Computed values

rubidium lanthanum plutonium selenide Rb3LaPu2Se6 (C2/m, #12) / r2SCAN+rVV10 / mean electron effective mass 13.00 m_e
lithium cobalt ruthenium fluoride LiCoRuF6 (P-31c, #163) / r2SCAN+U / mean electron effective mass 17.00 m_e
potassium gallium fluoride K3GaF6 (R-3, #148) / r2SCAN meta-GGA / mean electron effective mass 0.56 m_e
rhombohedral TaBiBa2O6, [1-100]–[0001] shear strain: +3.6% / GLLB-SC / mean electron effective mass 0.59 m_e
VTl2Br5Cl (I4mm, #107) / r2SCAN+U+rVV10 / mean electron effective mass 2.30 m_e
Ca6HfS8 (Fm-3m) / r2SCAN meta-GGA / mean electron effective mass 0.66 m_e
BaHfS3 (C2/m) / r2SCAN meta-GGA / mean electron effective mass 0.32 m_e
potassium magnesium molybdenum chloride KMgMoCl6 (P-31c, #163) / r2SCAN+U+rVV10 / mean electron effective mass 18.00 m_e
Ca3P2O8 (P2_1/c, #14) / r2SCAN meta-GGA / mean electron effective mass 0.61 m_e
α-nitrogen (N) / r2SCAN+rVV10 / mean electron effective mass 1.90 m_e
Sr2GeBr6 (P2_1/c, #14) / r2SCAN+rVV10 / mean electron effective mass 1.30 m_e
Ba2SrU3N8 (R3m) / r2SCAN meta-GGA / mean electron effective mass 22.00 m_e
lithium tin selenide Li2SnSe3 (Imm2, #44) / DFT-LDA (remark: doubtful) / mean electron effective mass 0.21 m_e
ReK2Rb2CsO6 (C2/m, #12) / r2SCAN meta-GGA / mean electron effective mass 1.40 m_e
potassium lithium scandium sulfide KLi2Sc3S6 (C2/m, #12) / r2SCAN meta-GGA / mean electron effective mass 0.74 m_e
C15H14BrNO3 (P-1) / r2SCAN+rVV10 / mean electron effective mass 7.70 m_e